First-principles data

WTaGe2Si2 [P4mm, tetragonal] was studied in DFT-r2SCAN, where its bulk modulus equals 192 GPa.
Co2Mn3F10 [C2/m, monoclinic] was studied in r2SCAN+U, where its calculated band gap equals 3.20 eV.